Simulation summary

r2SCAN run on Ba2SmNbO6 (barium samarium niobate) in Fm-3m, no. 225, (100) slab, top layer SmNbO4, then O, from the bulk band edges (remark: 4f levels left out) finished: surface ionization potential (IP) = 5.2 eV